{"compound": "GaRbH₂", "space_group": "Cmcm", "method": "a learned potential, harmonic, on a structure that the potential relaxed and DFT didn't", "MLIP ratio of the top to the bottom of the first phonon gap (1 if gapless)": 1.1, "zero-point vibrational energy (ZPVE) from a machine-learning interatomic potential [meV atom⁻¹]": 98.5, "harmonic lattice entropy at 298 K from ML force field phonons [J/(mol K)]": 101.6}
{"compound": "Mo₂Ti₂Zr", "space_group": "I4/mmm", "method": "a learned potential, harmonic, on a structure that the potential relaxed and DFT didn't", "MLIP ratio of the top to the bottom of the first phonon gap (1 if gapless)": 1, "zero-point vibrational energy (ZPVE) from a machine-learning interatomic potential [meV atom⁻¹]": 28.9, "harmonic lattice entropy at 298 K from ML force field phonons [J/(mol K)]": 176.5}
{"compound": "RuZrH", "space_group": "P4/mmm", "system": "element: H", "method": "PET-MAD, harmonic (on a structure that the potential relaxed and DFT didn't)", "MLIP ratio of the top to the bottom of the first phonon gap (1 if gapless)": 3.13, "zero-point vibrational energy (ZPVE) from a machine-learning interatomic potential [meV atom⁻¹]": 83.5, "harmonic lattice entropy at 298 K from ML force field phonons [J/(mol K)]": 67.5, "lattice specific heat C_v at 298 K (harmonic phonons, ML potential) [J/(mol K)]": 52.8, "average vibrational frequency of H from a machine-learning potential [1/cm]": 1021, "√⟨u²⟩ per Cartesian direction for H at T = 298 K (machine-learned force field) [Å]": 0.142}
{"compound": "MnC₃Se", "space_group": "P3̄m1", "method": "PET-OMat, harmonic (on a structure that the potential relaxed and DFT didn't)", "MLIP ratio of the top to the bottom of the first phonon gap (1 if gapless)": 1, "zero-point vibrational energy (ZPVE) from a machine-learning interatomic potential [meV atom⁻¹]": 113.1, "harmonic lattice entropy at 298 K from ML force field phonons [J/(mol K)]": 96.0, "lattice specific heat C_v at 298 K (harmonic phonons, ML potential) [J/(mol K)]": 73.0}
{"compound": "AuSr₂As", "space_group": "Fm3̄m", "system": "element: Sr", "method": "a learned potential, harmonic, on a structure that the potential relaxed and DFT didn't", "MLIP ratio of the top to the bottom of the first phonon gap (1 if gapless)": 1.27, "zero-point vibrational energy (ZPVE) from a machine-learning interatomic potential [meV atom⁻¹]": 17.6, "harmonic lattice entropy at 298 K from ML force field phonons [J/(mol K)]": 188.4, "average vibrational frequency of Sr from a machine-learning potential [1/cm]": 107, "√⟨u²⟩ per Cartesian direction for Sr at T = 298 K (machine-learned force field) [Å]": 0.107}
{"compound": "Zr2Cu", "space_group": "I4/mmm", "method": "a learned potential, harmonic, on a structure that the potential relaxed and DFT didn't", "MLIP ratio of the top to the bottom of the first phonon gap (1 if gapless)": 1, "zero-point vibrational energy (ZPVE) from a machine-learning interatomic potential [meV atom⁻¹]": 25.9, "harmonic lattice entropy at 298 K from ML force field phonons [J/(mol K)]": 111.9}
{"compound": "BiBa₂F", "space_group": "Cmcm", "method": "PET-MAD, harmonic (on a structure that the potential relaxed and DFT didn't)", "MLIP ratio of the top to the bottom of the first phonon gap (1 if gapless)": 1.22, "zero-point vibrational energy (ZPVE) from a machine-learning interatomic potential [meV atom⁻¹]": 20.8, "harmonic lattice entropy at 298 K from ML force field phonons [J/(mol K)]": 181.2, "lattice specific heat C_v at 298 K (harmonic phonons, ML potential) [J/(mol K)]": 96.4}
{"compound": "(H3O)Cl3", "space_group": "Cm", "method": "PET-MAD, harmonic (on a structure that the potential relaxed and DFT didn't)", "MLIP ratio of the top to the bottom of the first phonon gap (1 if gapless)": 1.08, "zero-point vibrational energy (ZPVE) from a machine-learning interatomic potential [meV atom⁻¹]": 145.8, "harmonic lattice entropy at 298 K from ML force field phonons [J/(mol K)]": 171.5, "lattice specific heat C_v at 298 K (harmonic phonons, ML potential) [J/(mol K)]": 110.6}
{"compound": "BiBaTeS₂", "space_group": "Pm", "method": "a learned potential, harmonic, on a structure that the potential relaxed and DFT didn't", "MLIP ratio of the top to the bottom of the first phonon gap (1 if gapless)": 1.11, "zero-point vibrational energy (ZPVE) from a machine-learning interatomic potential [meV atom⁻¹]": 24.9, "harmonic lattice entropy at 298 K from ML force field phonons [J/(mol K)]": 211.5}
{"compound": "silver indium pyrophosphate (AgInP2O7)", "space_group": "P2₁/c", "system": "element: Ag", "method": "a learned potential, harmonic, on a structure that the potential relaxed and DFT didn't", "MLIP ratio of the top to the bottom of the first phonon gap (1 if gapless)": 1.07, "zero-point vibrational energy (ZPVE) from a machine-learning interatomic potential [meV atom⁻¹]": 88.8, "harmonic lattice entropy at 298 K from ML force field phonons [J/(mol K)]": 214, "average vibrational frequency of Ag from a machine-learning potential [1/cm]": 74, "√⟨u²⟩ per Cartesian direction for Ag at T = 298 K (machine-learned force field) [Å]": 0.151}
{"compound": "AgSb₅S₈", "space_group": "P1̄", "method": "a learned potential, harmonic, on a structure that the potential relaxed and DFT didn't", "MLIP ratio of the top to the bottom of the first phonon gap (1 if gapless)": 1, "zero-point vibrational energy (ZPVE) from a machine-learning interatomic potential [meV atom⁻¹]": 31.2, "harmonic lattice entropy at 298 K from ML force field phonons [J/(mol K)]": 518}
{"compound": "Ir₃Ni₂Y", "space_group": "P6/mmm", "system": "element: Y", "method": "a learned potential, harmonic, on a structure that the potential relaxed and DFT didn't", "MLIP ratio of the top to the bottom of the first phonon gap (1 if gapless)": 1.16, "zero-point vibrational energy (ZPVE) from a machine-learning interatomic potential [meV atom⁻¹]": 29.2, "harmonic lattice entropy at 298 K from ML force field phonons [J/(mol K)]": 214.2, "average vibrational frequency of Y from a machine-learning potential [1/cm]": 123, "√⟨u²⟩ per Cartesian direction for Y at T = 298 K (machine-learned force field) [Å]": 0.085}
{"compound": "ScLiSe₂", "space_group": "P3m1", "system": "element: Li", "method": "PET-MAD, harmonic (on a structure that the potential relaxed and DFT didn't)", "MLIP ratio of the top to the bottom of the first phonon gap (1 if gapless)": 1.03, "zero-point vibrational energy (ZPVE) from a machine-learning interatomic potential [meV atom⁻¹]": 35.0, "harmonic lattice entropy at 298 K from ML force field phonons [J/(mol K)]": 126.0, "lattice specific heat C_v at 298 K (harmonic phonons, ML potential) [J/(mol K)]": 92.0, "average vibrational frequency of Li from a machine-learning potential [1/cm]": 292, "√⟨u²⟩ per Cartesian direction for Li at T = 298 K (machine-learned force field) [Å]": 0.148}
{"compound": "Mo₂Fe₅Li₃O₁₀", "space_group": "P1̄", "method": "PET-OMat, harmonic, on a structure that the potential relaxed and DFT didn't", "MLIP ratio of the top to the bottom of the first phonon gap (1 if gapless)": 1.03, "zero-point vibrational energy (ZPVE) from a machine-learning interatomic potential [meV atom⁻¹]": 56.2, "harmonic lattice entropy at 298 K from ML force field phonons [J/(mol K)]": 414}
{"compound": "LaHf4Zn8", "space_group": "P6/mmm", "system": "element: La", "method": "a learned potential, harmonic, on a structure that the potential relaxed and DFT didn't", "MLIP ratio of the top to the bottom of the first phonon gap (1 if gapless)": 1, "zero-point vibrational energy (ZPVE) from a machine-learning interatomic potential [meV atom⁻¹]": 22.9, "harmonic lattice entropy at 298 K from ML force field phonons [J/(mol K)]": 520, "average vibrational frequency of La from a machine-learning potential [1/cm]": 108, "√⟨u²⟩ per Cartesian direction for La at T = 298 K (machine-learned force field) [Å]": 0.090}
{"compound": "LuSiB₃O₈", "space_group": "P2₁/c", "method": "a learned potential, harmonic, on a structure that the potential relaxed and DFT didn't", "MLIP ratio of the top to the bottom of the first phonon gap (1 if gapless)": 1.03, "zero-point vibrational energy (ZPVE) from a machine-learning interatomic potential [meV atom⁻¹]": 115.6, "harmonic lattice entropy at 298 K from ML force field phonons [J/(mol K)]": 144}
{"compound": "TiPdF₈", "space_group": "C2", "method": "PET-MAD, harmonic (on a structure that the potential relaxed and DFT didn't)", "MLIP ratio of the top to the bottom of the first phonon gap (1 if gapless)": 1.02, "zero-point vibrational energy (ZPVE) from a machine-learning interatomic potential [meV atom⁻¹]": 59.4, "harmonic lattice entropy at 298 K from ML force field phonons [J/(mol K)]": 229, "lattice specific heat C_v at 298 K (harmonic phonons, ML potential) [J/(mol K)]": 199}
{"compound": "SnMoTi₂H₂", "space_group": "P4₂/mmc", "system": "element: H", "method": "a learned potential, harmonic, on a structure that the potential relaxed and DFT didn't", "MLIP ratio of the top to the bottom of the first phonon gap (1 if gapless)": 3.03, "zero-point vibrational energy (ZPVE) from a machine-learning interatomic potential [meV atom⁻¹]": 101.5, "harmonic lattice entropy at 298 K from ML force field phonons [J/(mol K)]": 122.4, "average vibrational frequency of H from a machine-learning potential [1/cm]": 1261, "√⟨u²⟩ per Cartesian direction for H at T = 298 K (machine-learned force field) [Å]": 0.128}
{"compound": "Ti₂Zr₈Sb₇", "space_group": "P3̄1m", "method": "a learned potential, harmonic, on a structure that the potential relaxed and DFT didn't", "MLIP ratio of the top to the bottom of the first phonon gap (1 if gapless)": 1, "zero-point vibrational energy (ZPVE) from a machine-learning interatomic potential [meV atom⁻¹]": 29.4, "harmonic lattice entropy at 298 K from ML force field phonons [J/(mol K)]": 583}
{"compound": "BeIr₂Si", "space_group": "Fm3̄m", "method": "a learned potential, harmonic, on a structure that the potential relaxed and DFT didn't", "MLIP ratio of the top to the bottom of the first phonon gap (1 if gapless)": 1.46, "zero-point vibrational energy (ZPVE) from a machine-learning interatomic potential [meV atom⁻¹]": 46.3, "harmonic lattice entropy at 298 K from ML force field phonons [J/(mol K)]": 103.6}
{"compound": "Ba2AuCdPb6", "space_group": "Cm", "system": "element: Ba", "method": "a learned potential, harmonic, on a structure that the potential relaxed and DFT didn't", "MLIP ratio of the top to the bottom of the first phonon gap (1 if gapless)": 1.09, "zero-point vibrational energy (ZPVE) from a machine-learning interatomic potential [meV atom⁻¹]": 12.7, "harmonic lattice entropy at 298 K from ML force field phonons [J/(mol K)]": 568, "average vibrational frequency of Ba from a machine-learning potential [1/cm]": 54, "√⟨u²⟩ per Cartesian direction for Ba at T = 298 K (machine-learned force field) [Å]": 0.179}
{"compound": "BaIn2Te2", "space_group": "P-3m1", "system": "element: Ba", "method": "PET-MAD, harmonic (on a structure that the potential relaxed and DFT didn't)", "MLIP ratio of the top to the bottom of the first phonon gap (1 if gapless)": 1, "zero-point vibrational energy (ZPVE) from a machine-learning interatomic potential [meV atom⁻¹]": 13.6, "harmonic lattice entropy at 298 K from ML force field phonons [J/(mol K)]": 267.5, "lattice specific heat C_v at 298 K (harmonic phonons, ML potential) [J/(mol K)]": 123.0, "average vibrational frequency of Ba from a machine-learning potential [1/cm]": 81, "√⟨u²⟩ per Cartesian direction for Ba at T = 298 K (machine-learned force field) [Å]": 0.139}
{"compound": "NbTi₄C₄N", "space_group": "R3̄m", "method": "a learned potential, harmonic, on a structure that the potential relaxed and DFT didn't", "MLIP ratio of the top to the bottom of the first phonon gap (1 if gapless)": 1.08, "zero-point vibrational energy (ZPVE) from a machine-learning interatomic potential [meV atom⁻¹]": 81.2, "harmonic lattice entropy at 298 K from ML force field phonons [J/(mol K)]": 134}
{"compound": "Rb₂C₆I", "space_group": "P3̄m1", "method": "PET-MAD, harmonic (on a structure that the potential relaxed and DFT didn't)", "MLIP ratio of the top to the bottom of the first phonon gap (1 if gapless)": 1, "zero-point vibrational energy (ZPVE) from a machine-learning interatomic potential [meV atom⁻¹]": 95.3, "harmonic lattice entropy at 298 K from ML force field phonons [J/(mol K)]": 209.7, "lattice specific heat C_v at 298 K (harmonic phonons, ML potential) [J/(mol K)]": 139.5}
{"compound": "Cs2KIrCl6", "space_group": "Fm-3m", "system": "element: Cs", "method": "a learned potential, harmonic, on a structure that the potential relaxed and DFT didn't", "MLIP ratio of the top to the bottom of the first phonon gap (1 if gapless)": 1.71, "zero-point vibrational energy (ZPVE) from a machine-learning interatomic potential [meV atom⁻¹]": 26.9, "harmonic lattice entropy at 298 K from ML force field phonons [J/(mol K)]": 421, "average vibrational frequency of Cs from a machine-learning potential [1/cm]": 46, "√⟨u²⟩ per Cartesian direction for Cs at T = 298 K (machine-learned force field) [Å]": 0.176}
{"compound": "Ga5Te6Cl3", "space_group": "Pm", "method": "PET-MAD, harmonic (on a structure that the potential relaxed and DFT didn't)", "MLIP ratio of the top to the bottom of the first phonon gap (1 if gapless)": 1.18, "zero-point vibrational energy (ZPVE) from a machine-learning interatomic potential [meV atom⁻¹]": 25.3, "harmonic lattice entropy at 298 K from ML force field phonons [J/(mol K)]": 585, "lattice specific heat C_v at 298 K (harmonic phonons, ML potential) [J/(mol K)]": 333}
{"compound": "Cs₂Ba₂Mg₃C₆O₁₈", "space_group": "R3̄", "method": "a learned potential, harmonic, on a structure that the potential relaxed and DFT didn't", "MLIP ratio of the top to the bottom of the first phonon gap (1 if gapless)": 1.05, "zero-point vibrational energy (ZPVE) from a machine-learning interatomic potential [meV atom⁻¹]": 98.9, "harmonic lattice entropy at 298 K from ML force field phonons [J/(mol K)]": 632}
{"compound": "Ti₂ThN₄", "space_group": "Pbcn", "method": "PET-MAD, harmonic, on a structure that the potential relaxed and DFT didn't", "MLIP ratio of the top to the bottom of the first phonon gap (1 if gapless)": 1, "zero-point vibrational energy (ZPVE) from a machine-learning interatomic potential [meV atom⁻¹]": 69.0, "harmonic lattice entropy at 298 K from ML force field phonons [J/(mol K)]": 133.7}
{"compound": "barium diazenide (BaN2)", "space_group": "I4/mmm", "method": "a learned potential, harmonic, on a structure that the potential relaxed and DFT didn't", "MLIP ratio of the top to the bottom of the first phonon gap (1 if gapless)": 1.67, "zero-point vibrational energy (ZPVE) from a machine-learning interatomic potential [meV atom⁻¹]": 64.4, "harmonic lattice entropy at 298 K from ML force field phonons [J/(mol K)]": 78.6}
{"compound": "Al₂Au₂Ca", "space_group": "P4/nmm", "system": "element: Ca", "method": "PET-MAD, harmonic (on a structure that the potential relaxed and DFT didn't)", "MLIP ratio of the top to the bottom of the first phonon gap (1 if gapless)": 1.2, "zero-point vibrational energy (ZPVE) from a machine-learning interatomic potential [meV atom⁻¹]": 30.9, "harmonic lattice entropy at 298 K from ML force field phonons [J/(mol K)]": 181.5, "lattice specific heat C_v at 298 K (harmonic phonons, ML potential) [J/(mol K)]": 116.5, "average vibrational frequency of Ca from a machine-learning potential [1/cm]": 153, "√⟨u²⟩ per Cartesian direction for Ca at T = 298 K (machine-learned force field) [Å]": 0.103}
{"compound": "LuZrO3F", "space_group": "P21", "method": "PET-MAD, harmonic, on a structure that the potential relaxed and DFT didn't", "MLIP ratio of the top to the bottom of the first phonon gap (1 if gapless)": 1, "zero-point vibrational energy (ZPVE) from a machine-learning interatomic potential [meV atom⁻¹]": 61.3, "harmonic lattice entropy at 298 K from ML force field phonons [J/(mol K)]": 122.4}
{"compound": "Zr₅Sb₃Se", "space_group": "P6₃/mcm", "method": "a learned potential, harmonic, on a structure that the potential relaxed and DFT didn't", "MLIP ratio of the top to the bottom of the first phonon gap (1 if gapless)": 1, "zero-point vibrational energy (ZPVE) from a machine-learning interatomic potential [meV atom⁻¹]": 28.1, "harmonic lattice entropy at 298 K from ML force field phonons [J/(mol K)]": 317.7}